With r2SCAN, we obtain for Cr4 In1 S8 (space group F$\bar{4}$3m) a conventional cell volume (Z = 4) of 1021 Å³. With r2SCAN, we obtain for In3O4 (space group P21/c) a unit cell volume of 813.7 Å³, a number of atoms in the cell of 56 and a volume per atom of 14.53 Å³. Calculations on Hg1 Se1 Te4 Zn4 (space group Cm) with Stillinger-Weber (force field) yield a cell volume of 562.6 Å³, a number of formula units Z of 2 and a volume per atom of 28.13 Å³. Calculations on GaSb (space group Cmcm) with rev-vdW-DF2 yield a volume of the conventional unit cell (8 atoms) of 197.8 Å³ and a volume per atom of 24.73 Å³. Calculations on ScSeCl7 (space group P1) with PET-MAD-S 1.6+D3(BJ) (machine-learned potential) yield a unit cell volume of 508.0 Å³ and a number of formula units Z of 2. Calculations on PbSnO3 (space group I4/m) with SevenNet-l3i5 (machine-learned potential) yield a cell volume of 717.4 Å³ and a number of formula units Z of 8. With r2SCAN, we obtain for Fe2 Ge4 Ho3 (space group C2/m) a volume of the unit cell (Z = 2) of 341.6 Å³. Calculations on Sn1 Ta3 (space group Pm$\bar{3}$n) with PET-OMat-S (machine-learned potential) yield a unit cell volume (8 atoms) of 150.7 Å³. Calculations on C4 Hf1 Ta3 (space group Pm$\bar{3}$m) with PBEsol yield a unit cell volume (8 atoms) of 89.73 Å³. With r2SCAN, we obtain for Mo2 O6 Zn1 (space group P1) a unit cell volume of 108.1 Å³, a number of atoms in the cell of 9 and a volume per atom of 12.01 Å³. With SevenNet-0 (machine-learned potential), we obtain for N3 Sc2 Y1 (space group P$\bar{3}$m1) a volume of the conventional unit cell of 75.78 Å³, a number of atoms in the cell of 6 and a volume per atom of 12.63 Å³. With r2SCAN, we obtain for As1 Pt1 (space group P6$_3$/mmc) a cell volume of 71.12 Å³, a number of formula units Z of 2 and a volume per atom of 17.78 Å³.